DFT results

crystal  symmetry  method  volume of the conventional unit cell (12 atoms) [Å³]
WP2  C2/m, No. 12  r2SCANh  174.6